Simulation summary

According to DFT (r2SCAN), intermetallic MgCoNiSn (F-43m) has an interband imaginary permittivity ε″ at 3 eV of 11 and an interband imaginary permittivity ε″ at 5 eV of 8.6.

At the DFT (r2SCAN) level, Ti3PtN (Pm-3m) shows an interband imaginary permittivity ε″ at 3 eV of 15 and an interband imaginary permittivity ε″ at 5 eV of 9.8.